DFT results

Q: What does DFT (PBE) give for Nb$_{3}$Mn$_{2}$CoSi$_{3}$ in Amm2, No. 38?
A: The unit cell volume is 249.5 Å³ and the number of formula units Z is 2.

Q: What does r2SCAN+rVV10 give for MgMn$_{4}$Se$_{5}$ in Cmcm, No. 63?
A: The conventional cell volume (Z = 4) is 791.2 Å³ and the volume per atom is 19.78 Å³.

Task: estimate the DFT (r2SCAN) result for CsRb$_{3}$(CN$_{2}$)$_{2}$ in P-3m1, No. 164.
Answer: cell volume (10 atoms) 238.6 Å³ and volume per atom 23.86 Å³

Q: What does PBE+U give for BaCr$_{2}$Si$_{2}$O$_{8}$ in P-3m1, No. 164?
A: The volume of the unit cell is 212.3 Å³, the number of atoms in the cell is 13 and the volume per atom is 16.33 Å³.

Q: What does DFT (r2SCAN) give for MgAgP in P6$_{3}$/mmc, No. 194?
A: The conventional cell volume is 108.5 Å³ and the number of atoms in the cell is 6.

Task: estimate the Stillinger-Weber (force field) result for Cd$_{2}$Zn$_{3}$S$_{3}$Se$_{2}$ in R3m, No. 160.
Answer: unit cell volume (hexagonal axes, 30 atoms) 690.8 Å³

Q: What does DFT (r2SCAN) give for MgV$_{7}$O$_{8}$ in C2/m, No. 12?
A: The unit-cell volume is 311.7 Å³, the number of formula units Z is 2 and the volume per atom is 9.740 Å³.

Q: What does DFT (r2SCAN) give for Na$_{2}$S$_{2}$O$_{5}$ in P2$_{1}$/c, No. 14?
A: The unit-cell volume (Z = 8) is 1071 Å³.

Task: estimate the PET-OMat-S (machine-learned potential) result for HfZr$_{3}$Ni$_{4}$Au$_{2}$ in Amm2, No. 38.
Answer: conventional cell volume 328.3 Å³ and number of formula units Z 2

Q: What does DFT (r2SCAN) give for Na$_{2}$SbH in Cmcm, No. 63?
A: The cell volume (16 atoms) is 416.6 Å³.

Task: estimate the DFT (r2SCAN) result for MgTeO$_{4}$ in P2$_{1}$/c, No. 14.
Answer: volume of the conventional unit cell 133.8 Å³ and number of formula units Z 2

Task: estimate the MACE-MPA-0 (machine-learned potential) result for CsMg$_{2}$Cd$_{2}$P$_{3}$ in R-3m, No. 166.
Answer: cell volume V (hexagonal axes) 621.7 Å³ and number of atoms in the cell 24